At the r²SCAN level, CsZnBe3F9 (P-6c2) shows an EFG Vzz (Cs) of 9.42 ×10²¹ V/m², an asymmetry parameter of the electric field gradient at Cs of 0.00, an absolute value of eQV_zz/h at the cesium nucleus of 0.781 MHz, a highest Cs NQR frequency of 0.167 MHz, an EFG Vzz (Zn) of -0.94 ×10²¹ V/m² and an asymmetry parameter of the electric field gradient at Zn of 0.00.